[a search for surface states (r2SCAN+rVV10)] Mg₃ZnSe₄ (P4̄3m): theoretical extent of unoccupied surface states into the band gap = 0.00 eV, theoretical band gap narrowing due to occupied surface states = 0.05 eV, theoretical total extent of surface states into the band gap = 0.05 eV